Simulation summary

AgV4Te8 [F-43m]; r2SCAN+rVV10; net magnetic moment μ 0.54 μB per atom
Co₅PdPt₂ [R3m]; DFT-PBEsol; net magnetic moment μ 1.16 μB per atom
ThTaN₃ [Pmn2₁]; DFT-PBEsol; net magnetic moment μ 0.00 μB per atom
LaBi₃Cr₄O₁₂ [Pm]; r2SCAN+U; net magnetic moment μ 0.00 μB per atom
Ca₃Zr₂O₇ [Cmcm]; DFT-r2SCAN; net magnetic moment μ 0.00 μB per atom
Cu₂MgSiSeS₃ [Cm]; r2SCAN+rVV10; net magnetic moment μ 0.00 μB per atom
GdLa₂O₃, thin film exposing the (101̄0) face, about 9 Å thick (on the ordered crystal's own axes), with Lu for the outermost La; DFT-HSE06; net magnetic moment μ 1.23 μB per atom
Ba₃Bi₂O₆ [I4/mmm]; DFT-r2SCAN; net magnetic moment μ 0.00 μB per atom